SnCd14Te16 (I-42m), (110) facet; r2SCAN+rVV10; surface energy: 0.38 J/m2
Y0.875Gd0.125NbO4 (C2/c), random-alloy phase; DFT-r2SCAN; formation energy: -3.46 eV/atom
Mo6Fe7 (R-3m), (0001) surface, ending in 2 Mo over Mo and, on the other side, ending in Mo over 3 Fe; DFT-r2SCAN; mean surface energy: 2.86 J/m²; mean tensile surface stress averaged over directions: 2.5 N/m
MnTlSbCl6 (P312); r2SCAN+U+rVV10; band centre from the valence band top (filled shells, Sb 5s): -7.19 eV; electrons per atom (filled shells, Sb 5p): 1.9; electrons per atom (filled shells, Cl 3p): 5.5; band centre from the valence band top (filled shells, Cl 3p): -2.63 eV
Zn12Ag3Hf (P4/mmm); DFT-r2SCAN; interband ε2 (3 eV): 12; interband ε2 (5 eV): 3.9
InPdLa (P-62m); DFT-r2SCAN; mean linear thermal expansion (1000 K): 14.8 ppm/K
AlCa on amorphous Al2O3; r2SCAN with HSE06 band edges (remark: a learned potential made the glass; doubtful); hole barrier: 5.15 eV
Na2K2IO6 (C2/m); r2SCAN shifted to the HSE06 gap; refractive index at 589 nm (at 44° from a): 1.45; refractive index at 589 nm (along b): 0.95; refractive index at 589 nm (at 22° from c): 1.72